We ran PET-OMat-S (machine-learned potential) on TlGeI3 [R-3] and found that its elastic constant C44 is 5.31 GPa, its Poisson's ratio (Hill average) is 0.271, its longitudinal speed of sound in a polycrystal is 1.408 km/s, its transverse speed of sound in a polycrystal is 0.789 km/s and its elastic Debye temperature is 73.84 K. When NaBC [P-6m2] is calculated with PET-OMAD-S (machine-learned potential), the elastic constant C44 is 37.04 GPa, the Poisson's ratio (Hill average) is 0.297, the longitudinal speed of sound in a polycrystal is 10.83 km/s, the transverse speed of sound in a polycrystal is 5.815 km/s and the elastic Debye temperature is 913.6 K. When SrCa2Te3 [P-3m1] is calculated with MACE-MPA-0+D3(BJ) (machine-learned potential), the elastic constant C44 is 34.24 GPa, the Poisson's ratio (Hill average) is 0.225, the longitudinal speed of sound in a polycrystal is 3.961 km/s, the transverse speed of sound in a polycrystal is 2.360 km/s and the elastic Debye temperature is 243.0 K. When KNaLi2Se2 [P4mm] is calculated with PET-MAD-S 1.6 (machine-learned potential), the elastic constant C44 is 11.76 GPa, the Poisson's ratio (Hill average) is 0.283, the longitudinal speed of sound in a polycrystal is 3.871 km/s, the transverse speed of sound in a polycrystal is 2.130 km/s and the elastic Debye temperature is 250.2 K. We ran PET-OMAD-S (machine-learned potential) on TaTi2Ru3 [P4/mmm] and found that its elastic constant C44 is 89.87 GPa, its Poisson's ratio (Hill average) is 0.320, its longitudinal speed of sound in a polycrystal is 5.546 km/s, its transverse speed of sound in a polycrystal is 2.852 km/s and its elastic Debye temperature is 389.2 K. We ran MACE-MPA-0 (machine-learned potential) on Cd6BeTe7 [R3m] and found that its elastic constant C44 is 10.54 GPa, its Poisson's ratio (Hill average) is 0.350, its longitudinal speed of sound in a polycrystal is 3.108 km/s, its transverse speed of sound in a polycrystal is 1.493 km/s and its elastic Debye temperature is 153.3 K. We ran PET-MAD-S 1.6 (machine-learned potential) on defect chalcopyrite magnesium gallium selenide and found that its elastic constant C44 is 32.97 GPa, its Poisson's ratio (Hill average) is 0.252, its longitudinal speed of sound in a polycrystal is 3.869 km/s, its transverse speed of sound in a polycrystal is 2.227 km/s and its elastic Debye temperature is 249.8 K. When CdZn5Se2Te4 [P3m1] is calculated with Stillinger-Weber (force field), the elastic constant C44 is 24.03 GPa, the Poisson's ratio (Hill average) is 0.313, the longitudinal speed of sound in a polycrystal is 4.084 km/s, the transverse speed of sound in a polycrystal is 2.132 km/s and the elastic Debye temperature is 235.9 K. When Ca3NF3 [Pm-3m] is calculated with LDA, the elastic constant C44 is 48.39 GPa, the Poisson's ratio (Hill average) is 0.228, the longitudinal speed of sound in a polycrystal is 7.474 km/s, the transverse speed of sound in a polycrystal is 4.436 km/s and the elastic Debye temperature is 597.2 K. We ran PET-MAD-S 1.6 (machine-learned potential) on Ga4GeSb2Se [I-42m] and found that its elastic constant C44 is 37.53 GPa, its Poisson's ratio (Hill average) is 0.260, its longitudinal speed of sound in a polycrystal is 4.143 km/s, its transverse speed of sound in a polycrystal is 2.358 km/s and its elastic Debye temperature is 262.1 K. We ran PET-OMat-S (machine-learned potential) on Na2Zn2GeSn [P-6m2] and found that its elastic constant C44 is 16.22 GPa, its Poisson's ratio (Hill average) is 0.264, its longitudinal speed of sound in a polycrystal is 3.609 km/s, its transverse speed of sound in a polycrystal is 2.044 km/s and its elastic Debye temperature is 244.7 K. We ran SevenNet-0 (machine-learned potential) on Sc3CoPd2 [P4/mmm] and found that its elastic constant C44 is 21.82 GPa, its Poisson's ratio (Hill average) is 0.435, its longitudinal speed of sound in a polycrystal is 4.589 km/s, its transverse speed of sound in a polycrystal is 1.554 km/s and its elastic Debye temperature is 203.9 K. We ran r²SCAN on Al3Ga [Pm-3m] and found that its elastic constant C44 is 25.16 GPa, its Poisson's ratio (Hill average) is 0.391, its longitudinal speed of sound in a polycrystal is 5.280 km/s, its transverse speed of sound in a polycrystal is 2.234 km/s and its elastic Debye temperature is 297.8 K. We ran MACE-MPA-0 (machine-learned potential) on YScOSe2 [P4/nmm] and found that its elastic constant C44 is 23.47 GPa, its Poisson's ratio (Hill average) is 0.288, its longitudinal speed of sound in a polycrystal is 4.951 km/s, its transverse speed of sound in a polycrystal is 2.703 km/s and its elastic Debye temperature is 326.1 K. When CsAlSi [P-6m2] is calculated with PET-MAD-S 1.6 (machine-learned potential), the elastic constant C44 is 13.99 GPa, the Poisson's ratio (Hill average) is 0.215, the longitudinal speed of sound in a polycrystal is 4.537 km/s, the transverse speed of sound in a polycrystal is 2.732 km/s and the elastic Debye temperature is 282.2 K. When ZrNiCuIn [F-43m] is calculated with GGA-PBEsol, the elastic constant C44 is 80.59 GPa, the Poisson's ratio (Hill average) is 0.325, the longitudinal speed of sound in a polycrystal is 5.035 km/s, the transverse speed of sound in a polycrystal is 2.565 km/s and the elastic Debye temperature is 343.2 K.